1. KAgO2 (space group Pmmm), -1% biaxial strain parallel to (001): PET-MAD-S 1.6 (machine-learned potential) strain energy per atom 1.365 meV atom⁻¹, average in-plane stress (tensile positive) -1.426 GPa
2. dihafnium sulfide (Hf2S) (space group P63/mmc), -1.5% biaxial strain parallel to (0001): rSCAN strain energy per atom 7.660 meV atom⁻¹, average in-plane stress (tensile positive) -3.792 GPa
3. MoAu5 (space group P-62m), -1% biaxial strain parallel to (0001): EAM (force field) strain energy per atom 2.395 meV atom⁻¹, average in-plane stress (tensile positive) -2.291 GPa
4. barium disilicide (BaSi2) (space group P4332), +2.4% biaxial strain in (001), no Poisson relaxation: r2SCAN strain energy per atom 11.10 meV atom⁻¹, average in-plane stress (tensile positive) 2.835 GPa
5. brownmillerite Sr2In2O5 (space group Ima2), +1% strain applied along the [001] axis: r2SCAN strain energy per atom 0.644 meV atom⁻¹, uniaxial tensile stress (negative in compression) 1.326 GPa
6. CuNbO3 (space group C2/m), +1% biaxial strain in the (001) plane: PBEsol strain energy per atom 0.751 meV atom⁻¹, average in-plane stress (tensile positive) 0.877 GPa
7. rock salt potassium bromide (space group Fm-3m), +3% strain along the [111] axis, no transverse cell relaxation: PET-MAD-S 1.6+D3(BJ) (machine-learned potential) strain energy per atom 2.324 meV atom⁻¹, uniaxial tensile stress (negative in compression) 0.693 GPa
8. In2B2Al3As7 (space group R3m), -2% biaxial strain parallel to (0001): PET-OMat-S (machine-learned potential) strain energy per atom 7.040 meV atom⁻¹, average in-plane stress (tensile positive) -2.570 GPa
9. Ga3Al2P2Sb3 (space group R3m), +4.5% shear strain between [11-20] and [1-100]: r2SCAN+rVV10 strain energy per atom 6.946 meV atom⁻¹, tangential stress 1.972 GPa
10. ordered PbSe0.5Te0.5 (space group P4/nmm), +2.4% biaxial strain parallel to (001): LDA (remark: doubtful) strain energy per atom 15.03 meV atom⁻¹
11. Pt5InGe (space group P4/mmm), +0.75% biaxial strain parallel to (001): MACE-MPA-0 (machine-learned potential) strain energy per atom 1.260 meV atom⁻¹, average in-plane stress (tensile positive) 1.587 GPa
12. BaRh3Zn2 (space group P6/mmm), -2.4% biaxial strain in the (0001) plane: LDA strain energy per atom 15.64 meV atom⁻¹, average in-plane stress (tensile positive) -6.261 GPa
13. chalcopyrite ZnSnAs2 (space group I-42d), -1% biaxial strain in the (001) plane: PET-MAD-S 1.6 (machine-learned potential) strain energy per atom 1.345 meV atom⁻¹, average in-plane stress (tensile positive) -0.863 GPa
14. MgPb4S5 (space group R-3m), -1.5% strain along the [11-20] axis, no transverse cell relaxation: PBEsol strain energy per atom 1.799 meV atom⁻¹, uniaxial tensile stress (negative in compression) -1.533 GPa
15. FeB-type MnB (space group Pnma), +2% biaxial strain in the (100) plane, other dimensions held: HSE06 (remark: doubtful) strain energy per atom 9.491 meV atom⁻¹, average in-plane stress (tensile positive) 7.636 GPa
16. Ba2SrAs2 (space group P-3m1), +1.5% biaxial strain in (0001), no Poisson relaxation: PET-OMAD-S (machine-learned potential) strain energy per atom 3.941 meV atom⁻¹, average in-plane stress (tensile positive) 1.160 GPa
17. PbBPO5 (space group P3121), +2.4% biaxial strain in the (10-10) plane, other dimensions held: PET-OMat-S (machine-learned potential) strain energy per atom 8.216 meV atom⁻¹, average in-plane stress (tensile positive) 3.291 GPa
18. InB3P3As (space group Cm), +1% biaxial strain in (001), no Poisson relaxation: PET-OMat-S (machine-learned potential) strain energy per atom 2.479 meV atom⁻¹, average in-plane stress (tensile positive) 2.473 GPa
19. ordered In0.75Ga0.25Te0.5Se0.5 (space group R3m), +2.25% [1-100]/[11-20] shear strain: rVV10 strain energy per atom 0.950 meV atom⁻¹, tangential stress 0.417 GPa
20. cubic magnesium peroxide, -2% biaxial strain parallel to (001): PBEsol strain energy per atom 7.692 meV atom⁻¹, average in-plane stress (tensile positive) -6.327 GPa
21. Mg2Al2S2Se3 (space group P-3m1), -4.5% strain applied along the [1-100] axis: vdW-DF-C09 strain energy per atom 11.34 meV atom⁻¹, uniaxial tensile stress (negative in compression) -3.515 GPa
22. MgPbSnTe3 (space group P3m1), -1.5% uniaxial strain along [0001]: PBEsol strain energy per atom 0.735 meV atom⁻¹, uniaxial tensile stress (negative in compression) -0.581 GPa
23. alpha-rhombohedral boron, +2.25% strain applied along the [11-20] axis: r2SCAN strain energy per atom 4.408 meV atom⁻¹, uniaxial tensile stress (negative in compression) 8.243 GPa
24. IrAg2CuAl4 (space group P3m1), +1% biaxial strain in the (0001) plane: PET-OMat-S (machine-learned potential) strain energy per atom 2.236 meV atom⁻¹, average in-plane stress (tensile positive) 2.195 GPa